| formula | space group | theory | remark | formation energy [eV atom⁻¹] |
|---|---|---|---|---|
| SnCd<sub>2</sub>K<sub>4</sub>Ge | Amm2 | r2SCAN meta-GGA | - | -0.25 |
| Mg<sub>2</sub>BeSSe<sub>2</sub> | Imm2 | HSE06 hybrid DFT | - | -1.23 |
| Pt<sub>12</sub>Ni<sub>3</sub>V | P4/mmm | r2SCAN meta-GGA | - | -0.21 |
| Er3AmS6 | P21/m | r2SCAN meta-GGA | - | -2.30 |
| Sr2Fe4GeP3 | Amm2 | vdW-DF-C09 | doubtful: it includes the strain energy of another functional's geometry | -0.75 |
| NaKTeBr<sub>4</sub>Cl<sub>2</sub> | C2 | DFT (PBEsol) | - | -1.14 |
| Ga<sub>2</sub>AsBi | I-42d | DFT (PBEsol) | - | -0.11 |
| PaRbSeS<sub>2</sub> | P4/mmm | r2SCAN+rVV10 | - | -1.73 |
| Sn<sub>2</sub>FeRhSr<sub>2</sub> | P-4m2 | r2SCAN meta-GGA | not the ground state; doubtful: it includes the strain energy of another functional's geometry | -0.42 |
| SrTlLiCl<sub>4</sub> | P2<sub>1</sub>/m | r2SCAN+rVV10 | - | -2.16 |
| Os<sub>2</sub>ErK<sub>3</sub>O<sub>9</sub> | P-3m1 | r2SCAN meta-GGA | - | -1.94 |
| Pt<sub>2</sub>Ca<sub>3</sub>Ge<sub>2</sub> | Pbcm | r2SCAN meta-GGA | - | -0.98 |
| IrNa<sub>3</sub>H<sub>6</sub> | Pnma | r2SCAN meta-GGA | - | -0.47 |
| Ag<sub>2</sub>FeY<sub>8</sub> | C2/m | r2SCAN meta-GGA | - | -0.05 |
| Nb2MoSe | P42/nbc | r2SCAN meta-GGA | - | -0.16 |
| Bi<sub>3</sub>NiTe | P2<sub>1</sub>/m | r2SCAN+rVV10 | - | -0.04 |